Calculated properties

1. Zr2Ru5Si3 (space group R-3m, rhombohedral): r2SCAN meta-GGA unit-cell volume (hexagonal axes, Z = 3) 427.5 Å³
2. Sr3WP4 (space group P21/c): r2SCAN+rVV10 unit-cell volume (Z = 4) 868.2 Å³